Calculated properties

When InCu5Ba in I-4m2 is calculated with DFT (r2SCAN), the volume-specific absorption cross-section σ_abs/V of a small sphere in H₂O (400–700 nm) is 21 μm²/μm³ and the volume-specific absorption cross-section σ_abs/V of a small sphere in H₂O (700–1350 nm) is 4.4 μm²/μm³.
We ran DFT (r2SCAN) on Au4MgSc2La in R-3m and found that its volume-specific absorption cross-section σ_abs/V of a small sphere in H₂O (400–700 nm) is 30 μm²/μm³ and its volume-specific absorption cross-section σ_abs/V of a small sphere in H₂O (700–1350 nm) is 3.4 μm²/μm³.
When Al3Zn4AgLa2 in P-4m2 is calculated with DFT (r2SCAN), the volume-specific absorption cross-section σ_abs/V of a small sphere in H₂O (400–700 nm) is 17 μm²/μm³ and the volume-specific absorption cross-section σ_abs/V of a small sphere in H₂O (700–1350 nm) is 5.9 μm²/μm³.
When Y2Cu4Zn5 in Immm is calculated with DFT (r2SCAN), the volume-specific absorption cross-section σ_abs/V of a small sphere in H₂O (400–700 nm) is 26 μm²/μm³ and the volume-specific absorption cross-section σ_abs/V of a small sphere in H₂O (700–1350 nm) is 3.8 μm²/μm³.
We ran DFT (r2SCAN) on Pt2Zr4N in Fd-3m and found that its volume-specific absorption cross-section σ_abs/V of a small sphere in H₂O (400–700 nm) is 14 μm²/μm³ and its volume-specific absorption cross-section σ_abs/V of a small sphere in H₂O (700–1350 nm) is 5.4 μm²/μm³.
When Al3GaAu2 in P-4m2 is calculated with DFT (r2SCAN), the volume-specific absorption cross-section σ_abs/V of a small sphere in H₂O (400–700 nm) is 21 μm²/μm³ and the volume-specific absorption cross-section σ_abs/V of a small sphere in H₂O (700–1350 nm) is 3.2 μm²/μm³.
We ran r2SCAN+rVV10 on InSb2Se in P2_1/m and found that its volume-specific absorption cross-section σ_abs/V of a small sphere in H₂O (400–700 nm) is 12 μm²/μm³ and its volume-specific absorption cross-section σ_abs/V of a small sphere in H₂O (700–1350 nm) is 4.2 μm²/μm³.
When Rh2InGa2 in P4/mbm is calculated with DFT (r2SCAN), the volume-specific absorption cross-section σ_abs/V of a small sphere in H₂O (400–700 nm) is 15 μm²/μm³ and the volume-specific absorption cross-section σ_abs/V of a small sphere in H₂O (700–1350 nm) is 5.9 μm²/μm³.
We ran DFT (r2SCAN) on YMgNi in Pmma and found that its volume-specific absorption cross-section σ_abs/V of a small sphere in H₂O (400–700 nm) is 19 μm²/μm³ and its volume-specific absorption cross-section σ_abs/V of a small sphere in H₂O (700–1350 nm) is 5.6 μm²/μm³.
When SnRu6Hf5 in Immm is calculated with DFT (r2SCAN), the volume-specific absorption cross-section σ_abs/V of a small sphere in H₂O (400–700 nm) is 8.9 μm²/μm³ and the volume-specific absorption cross-section σ_abs/V of a small sphere in H₂O (700–1350 nm) is 3.2 μm²/μm³.
When CuAl2-type Sn2Fe is calculated with DFT (r2SCAN), the volume-specific absorption cross-section σ_abs/V of a small sphere in H₂O (400–700 nm) is 7.3 μm²/μm³ and the volume-specific absorption cross-section σ_abs/V of a small sphere in H₂O (700–1350 nm) is 2.7 μm²/μm³.
When ScZrFeNi in P4mm is calculated with DFT (r2SCAN), the volume-specific absorption cross-section σ_abs/V of a small sphere in H₂O (400–700 nm) is 15 μm²/μm³ and the volume-specific absorption cross-section σ_abs/V of a small sphere in H₂O (700–1350 nm) is 5.7 μm²/μm³.
When Y3SbP2 in P-3m1 is calculated with DFT (r2SCAN), the volume-specific absorption cross-section σ_abs/V of a small sphere in H₂O (400–700 nm) is 13 μm²/μm³ and the volume-specific absorption cross-section σ_abs/V of a small sphere in H₂O (700–1350 nm) is 5.3 μm²/μm³.
When Sn3Pd3Mg in R-3 is calculated with DFT (r2SCAN), the volume-specific absorption cross-section σ_abs/V of a small sphere in H₂O (400–700 nm) is 15 μm²/μm³ and the volume-specific absorption cross-section σ_abs/V of a small sphere in H₂O (700–1350 nm) is 7.3 μm²/μm³.
We ran DFT (r2SCAN) on InNb5 in P4/mmm and found that its volume-specific absorption cross-section σ_abs/V of a small sphere in H₂O (400–700 nm) is 13 μm²/μm³ and its volume-specific absorption cross-section σ_abs/V of a small sphere in H₂O (700–1350 nm) is 3.6 μm²/μm³.
We ran DFT (r2SCAN) on InPdRu2Sc4 in R-3m and found that its volume-specific absorption cross-section σ_abs/V of a small sphere in H₂O (400–700 nm) is 17 μm²/μm³ and its volume-specific absorption cross-section σ_abs/V of a small sphere in H₂O (700–1350 nm) is 7.4 μm²/μm³.